## Tl3CdNi4O14 [R-3m]
DFT (r2SCAN) results
unit cell volume (hexagonal axes, Z = 3): 700.3 Å³
volume per atom: 10.61 Å³

## Li2Ti3O7 [P21/m]
r2SCAN+rVV10 results
unit cell volume (Z = 2): 257.5 Å³

## CaF2-type Ga2Pt
DFT-PBEsol results
unit cell volume (12 atoms): 207.5 Å³

## LuRa2SbO6 [Fm-3m, #225]
DFT (r2SCAN) results
unit cell volume (Z = 4): 604.8 Å³

## Si [P63/mmc]
DFT-PBE results
unit cell volume: 56.73 Å³
number of atoms in the cell: 4

## Sr2SnSbP [Cm]
hybrid DFT (HSE06) results
unit cell volume: 624.7 Å³
number of formula units Z: 4

## SiSn [P-3m1, #164]
DFT-PBEsol results
unit cell volume: 326.5 Å³
number of atoms in the cell: 12

## As3N5 [Imm2, #44]
DFT-PBEsol results
unit cell volume (16 atoms): 181.8 Å³

## cubic antiperovskite potassium auride oxide
DFT (r2SCAN) results
unit cell volume: 142.9 Å³
number of formula units Z: 1
volume per atom: 28.59 Å³

## Cu2H2OS [Pm]
DFT-PBE results
unit cell volume (Z = 1): 71.22 Å³

## delafossite silver indium oxide [R-3m, #166]
DFT-PBE results
unit cell volume (hexagonal axes): 184.1 Å³
number of formula units Z: 3

## AlNi6Co [P4/mmm, #123]
DFT-PBEsol results
unit cell volume (8 atoms): 85.28 Å³
volume per atom: 10.66 Å³

## V2TaB6 [R-3m, #166]
DFT-PBEsol results
unit cell volume (hexagonal axes): 221.4 Å³
number of formula units Z: 3

## indium niobate [P-4m2, #115]
optB88-vdW results
unit cell volume (6 atoms): 69.90 Å³
volume per atom: 11.65 Å³

## LaY3O6 [R3]
DFT (r2SCAN) results
unit cell volume (hexagonal axes): 456.3 Å³
number of atoms in the cell: 30

## spinel cobalt chromite [Fd-3m, #227]
r2SCAN+D3 results
remark: D3 may have made this false
unit cell volume (Z = 8): 570.1 Å³

## Au2PdCr [P4/mmm, #123]
hybrid DFT (HSE06) results
unit cell volume: 65.49 Å³
number of formula units Z: 1
volume per atom: 16.37 Å³

## rock-salt rubidium hydride [Fm-3m, #225]
PBE+D3 results
unit cell volume: 213.9 Å³
number of formula units Z: 4

## Al2InLuO6 [P4/mmm, #123]
rev-vdW-DF2 results
unit cell volume: 99.70 Å³
number of formula units Z: 1

## Ruddlesden-Popper strontium orthotitanate
DFT (r2SCAN) results
unit cell volume (14 atoms): 190.3 Å³
volume per atom: 13.59 Å³

## Sn3Si [Pmma, #51]
r2SCAN+SOC results
unit cell volume (8 atoms): 248.6 Å³

## aluminum thiophosphate [I-4, #82]
DFT (r2SCAN) results
unit cell volume (12 atoms): 273.8 Å³
volume per atom: 22.82 Å³

## Co2ScCSi [Fmm2, #42]
DFT (r2SCAN) results
unit cell volume (Z = 4): 220.8 Å³

## Cd3STe2 [I4/mmm, #139]
DFT-PBE results
unit cell volume: 316.4 Å³
number of formula units Z: 2
volume per atom: 26.37 Å³

## RhPb2 [I4/mcm]
PET-OMat-S (machine-learned potential) results
unit cell volume: 275.8 Å³
number of atoms in the cell: 12

## Ga4SiGeSe2 [I-4, #82]
DFT-PBEsol results
unit cell volume: 372.3 Å³
number of atoms in the cell: 16
volume per atom: 23.27 Å³

## Zn4AuIrLa2 [Amm2, #38]
DFT (r2SCAN) results
unit cell volume (Z = 2): 321.6 Å³

## ScLu3C2F4 [Cm, #8]
DFT-PBEsol results
unit cell volume (20 atoms): 263.9 Å³
volume per atom: 13.20 Å³

## ZnPbSSe [R3m, #160]
PET-MAD-S 1.6 (machine-learned potential) results
unit cell volume (hexagonal axes, Z = 3): 339.6 Å³
volume per atom: 28.30 Å³

## Zr3TiBi2P2 [P3m1]
hybrid DFT (HSE06) results
unit cell volume: 166.4 Å³
number of formula units Z: 1

## Mg2Zn4Se5S [P1]
PET-OMat-S (machine-learned potential) results
unit cell volume (Z = 1): 289.2 Å³

## tricalcium tungstate [P21/c, #14]
DFT-PBEsol results
unit cell volume: 255.1 Å³
number of atoms in the cell: 20
volume per atom: 12.76 Å³